First-principles data

DFT-r2SCAN predicts that L12 Al3Y [Pm-3m] has a unscreened plasma energy of free electrons of 5.95 eV, a lowest plasmon of 14.94 eV, a sunlight absorbed by an opaque piece of 40 %, a daylight through a 10 nm film of 11 % and a mean interband ε2 from 800 to 2500 nm of 11. r²SCAN+rVV10 predicts that monoclinic SnPdTe3 [P21/m] has a unscreened plasma energy of free electrons of 2.66 eV, a least unscreened plasma energy over polarisations of 2.56 eV, a lowest plasmon of 16.38 eV, a plasmonic quality −ε1/ε2 at 633 nm of 0.07, a sunlight absorbed by an opaque piece of 44 % and a daylight through a 10 nm film of 24 %. DFT-r2SCAN gives MoFeNiRh [I-4m2] a unscreened plasma energy of free electrons of 4.51 eV, a least unscreened plasma energy over polarisations of 4.11 eV, a lowest plasmon of 13.68 eV, a sunlight absorbed by an opaque piece of 36 %, a daylight through a 10 nm film of 11 % and a width of hyperbolic range of 0.00 eV. DFT-r2SCAN gives tetragonal AlZnAgCu [P4mm] a unscreened plasma energy of free electrons of 7.65 eV, a least unscreened plasma energy over polarisations of 7.31 eV, a lowest plasmon of 12.83 eV, a plasmonic quality −ε1/ε2 at 633 nm of 0.31, a sunlight absorbed by an opaque piece of 28 % and a daylight through a 10 nm film of 16 %. DFT-r2SCAN gives cubic RuV6Ge [Pm-3] a unscreened plasma energy of free electrons of 3.10 eV, a lowest plasmon of 21.98 eV, a plasmonic quality −ε1/ε2 at 633 nm of 0.23, a sunlight absorbed by an opaque piece of 33 %, a daylight through a 10 nm film of 13 % and a mean interband ε2 from 800 to 2500 nm of 68. DFT-r2SCAN gives tetragonal ZnRhCaGe2 [I-4m2] a unscreened plasma energy of free electrons of 4.65 eV, a least unscreened plasma energy over polarisations of 4.50 eV, a lowest plasmon of 14.87 eV, a sunlight absorbed by an opaque piece of 44 %, a daylight through a 10 nm film of 38 % and a width of hyperbolic range of 0.00 eV. DFT-r2SCAN gives Ta2CAs [R3m] a unscreened plasma energy of free electrons of 5.90 eV, a least unscreened plasma energy over polarisations of 5.72 eV, a lowest plasmon of 22.36 eV, a sunlight absorbed by an opaque piece of 44 %, a daylight through a 10 nm film of 27 % and a width of hyperbolic range of 0.00 eV. DFT-r2SCAN predicts that tetragonal Sc4PSe3 [I4/mmm] has a unscreened plasma energy of free electrons of 4.60 eV, a least unscreened plasma energy over polarisations of 2.42 eV, a lowest plasmon of 18.25 eV, a plasmonic quality −ε1/ε2 at 633 nm of 0.13, a sunlight absorbed by an opaque piece of 48 % and a daylight through a 10 nm film of 77 %. DFT-r2SCAN gives cubic Ru2HfY [Fm-3m] a unscreened plasma energy of free electrons of 6.07 eV, a lowest plasmon of 11.71 eV, a sunlight absorbed by an opaque piece of 45 %, a daylight through a 10 nm film of 30 % and a mean interband ε2 from 800 to 2500 nm of 14. DFT-r2SCAN predicts that Hf4ZnC2 [Cmcm] has a unscreened plasma energy of free electrons of 3.37 eV, a least unscreened plasma energy over polarisations of 2.32 eV, a lowest plasmon of 18.79 eV, a sunlight absorbed by an opaque piece of 51 %, a daylight through a 10 nm film of 38 % and a width of hyperbolic range of 0.00 eV. DFT-r2SCAN gives SrAu2Ga3 [C2/m] a unscreened plasma energy of free electrons of 4.82 eV, a least unscreened plasma energy over polarisations of 3.63 eV, a lowest plasmon of 12.76 eV, a plasmonic quality −ε1/ε2 at 633 nm of 0.65, a sunlight absorbed by an opaque piece of 32 % and a daylight through a 10 nm film of 29 %. DFT-r2SCAN predicts that orthorhombic Sn2In3Ag [Cmmm] has a unscreened plasma energy of free electrons of 7.69 eV, a least unscreened plasma energy over polarisations of 5.75 eV, a lowest plasmon of 11.51 eV, a plasmonic quality −ε1/ε2 at 633 nm of 1.7, a sunlight absorbed by an opaque piece of 14 % and a daylight through a 10 nm film of 13 %. DFT-r2SCAN predicts that cubic ordered Zn4As2.5P0.5 [F-43m] has a unscreened plasma energy of free electrons of 3.05 eV, a lowest plasmon of 15.62 eV, a sunlight absorbed by an opaque piece of 60 %, a daylight through a 10 nm film of 48 % and a mean interband ε2 from 800 to 2500 nm of 13. DFT-r2SCAN gives hexagonal InAuZr4C2 [P-6m2] a unscreened plasma energy of free electrons of 3.49 eV, a least unscreened plasma energy over polarisations of 1.61 eV, a lowest plasmon of 14.51 eV, a sunlight absorbed by an opaque piece of 48 %, a daylight through a 10 nm film of 32 % and a width of hyperbolic range of 0.00 eV. DFT-r2SCAN gives Pt6Zn5Al [Immm] a unscreened plasma energy of free electrons of 7.10 eV, a least unscreened plasma energy over polarisations of 5.95 eV, a lowest plasmon of 16.46 eV, a plasmonic quality −ε1/ε2 at 633 nm of 0.42, a sunlight absorbed by an opaque piece of 35 % and a daylight through a 10 nm film of 33 %. DFT-r2SCAN predicts that tetragonal CuIr3La2Sb4 [P-4m2] has a unscreened plasma energy of free electrons of 3.85 eV, a least unscreened plasma energy over polarisations of 2.41 eV, a lowest plasmon of 15.43 eV, a sunlight absorbed by an opaque piece of 49 %, a daylight through a 10 nm film of 36 % and a width of hyperbolic range of 0.00 eV. DFT-r2SCAN predicts that V7Au [Pm-3] has a unscreened plasma energy of free electrons of 3.95 eV, a lowest plasmon of 11.64 eV, a plasmonic quality −ε1/ε2 at 633 nm of 0.36, a sunlight absorbed by an opaque piece of 34 %, a daylight through a 10 nm film of 17 % and a mean interband ε2 from 800 to 2500 nm of 59. DFT-r2SCAN gives orthorhombic Sn2In3Ca [Cmmm] a unscreened plasma energy of free electrons of 6.14 eV, a least unscreened plasma energy over polarisations of 5.83 eV, a lowest plasmon of 11.97 eV, a plasmonic quality −ε1/ε2 at 633 nm of 1.6, a sunlight absorbed by an opaque piece of 17 % and a daylight through a 10 nm film of 16 %. DFT-r2SCAN predicts that tetragonal Al4AuFe3 [P4/mmm] has a unscreened plasma energy of free electrons of 3.76 eV, a least unscreened plasma energy over polarisations of 3.09 eV, a lowest plasmon of 18.54 eV, a sunlight absorbed by an opaque piece of 48 %, a daylight through a 10 nm film of 28 % and a width of hyperbolic range of 0.00 eV. DFT-r2SCAN predicts that tetragonal Al4La [I4/mmm] has a unscreened plasma energy of free electrons of 5.01 eV, a least unscreened plasma energy over polarisations of 4.84 eV, a lowest plasmon of 13.49 eV, a plasmonic quality −ε1/ε2 at 633 nm of 0.11, a sunlight absorbed by an opaque piece of 35 % and a daylight through a 10 nm film of 18 %. DFT-r2SCAN gives tetragonal Sn3AuPt4Sr2 [P-4m2] a unscreened plasma energy of free electrons of 4.72 eV, a least unscreened plasma energy over polarisations of 3.53 eV, a lowest plasmon of 11.98 eV, a plasmonic quality −ε1/ε2 at 633 nm of 0.52, a sunlight absorbed by an opaque piece of 37 % and a daylight through a 10 nm film of 37 %. r²SCAN+rVV10 predicts that cubic Bi3SnY4 [Pm-3m] has a unscreened plasma energy of free electrons of 3.15 eV, a lowest plasmon of 14.73 eV, a sunlight absorbed by an opaque piece of 58 %, a daylight through a 10 nm film of 42 % and a mean interband ε2 from 800 to 2500 nm of 18. DFT-r2SCAN predicts that monoclinic Ir2Ni2V [C2/m] has a unscreened plasma energy of free electrons of 4.35 eV, a least unscreened plasma energy over polarisations of 4.09 eV, a plasmonic quality −ε1/ε2 at 633 nm of 0.03, a sunlight absorbed by an opaque piece of 31 %, a daylight through a 10 nm film of 9 % and a width of hyperbolic range of 0.00 eV. DFT-r2SCAN gives rhombohedral Al12Cu5La2 [R-3m] a unscreened plasma energy of free electrons of 3.77 eV, a least unscreened plasma energy over polarisations of 3.45 eV, a lowest plasmon of 14.65 eV, a plasmonic quality −ε1/ε2 at 633 nm of 0.59, a sunlight absorbed by an opaque piece of 29 % and a daylight through a 10 nm film of 16 %. DFT-r2SCAN gives YNiP [P-6m2] a unscreened plasma energy of free electrons of 4.15 eV, a least unscreened plasma energy over polarisations of 3.67 eV, a lowest plasmon of 16.97 eV, a plasmonic quality −ε1/ε2 at 633 nm of 0.27, a sunlight absorbed by an opaque piece of 52 % and a daylight through a 10 nm film of 46 %. DFT-r2SCAN gives cubic CaLi2 [Fd-3m] a unscreened plasma energy of free electrons of 5.63 eV, a lowest plasmon of 5.26 eV, a plasmonic quality −ε1/ε2 at 633 nm of 5.1, a sunlight absorbed by an opaque piece of 11 %, a daylight through a 10 nm film of 73 % and a mean interband ε2 from 800 to 2500 nm of 5.4. DFT-r2SCAN gives tetragonal CuTi2 [I4/mmm] a unscreened plasma energy of free electrons of 3.54 eV, a least unscreened plasma energy over polarisations of 3.21 eV, a lowest plasmon of 15.58 eV, a plasmonic quality −ε1/ε2 at 633 nm of 0.07, a sunlight absorbed by an opaque piece of 40 % and a daylight through a 10 nm film of 17 %. DFT-r2SCAN gives La2AgGa [P4/mmm] a unscreened plasma energy of free electrons of 3.69 eV, a least unscreened plasma energy over polarisations of 3.32 eV, a lowest plasmon of 10.88 eV, a plasmonic quality −ε1/ε2 at 633 nm of 0.36, a sunlight absorbed by an opaque piece of 39 % and a daylight through a 10 nm film of 27 %. DFT-r2SCAN gives SrCaAuGa [Amm2] a unscreened plasma energy of free electrons of 4.09 eV, a least unscreened plasma energy over polarisations of 2.62 eV, a lowest plasmon of 9.37 eV, a plasmonic quality −ε1/ε2 at 633 nm of 0.75, a sunlight absorbed by an opaque piece of 38 % and a daylight through a 10 nm film of 47 %. DFT-r2SCAN gives hexagonal Ni6CaSi4 [P-6m2] a unscreened plasma energy of free electrons of 3.35 eV, a least unscreened plasma energy over polarisations of 2.96 eV, a lowest plasmon of 18.42 eV, a sunlight absorbed by an opaque piece of 43 %, a daylight through a 10 nm film of 27 % and a width of hyperbolic range of 0.00 eV. DFT-r2SCAN predicts that trigonal ZrHf3As2P2 [P3m1] has a unscreened plasma energy of free electrons of 3.08 eV, a least unscreened plasma energy over polarisations of 2.39 eV, a lowest plasmon of 19.35 eV, a sunlight absorbed by an opaque piece of 46 %, a daylight through a 10 nm film of 26 % and a width of hyperbolic range of 0.00 eV. DFT-r2SCAN gives tetragonal Cu2NiSc [I-4m2] a unscreened plasma energy of free electrons of 4.45 eV, a lowest plasmon of 12.98 eV, a sunlight absorbed by an opaque piece of 45 %, a daylight through a 10 nm film of 21 %, a width of hyperbolic range of 0.00 eV and a mean interband ε2 from 800 to 2500 nm of 20.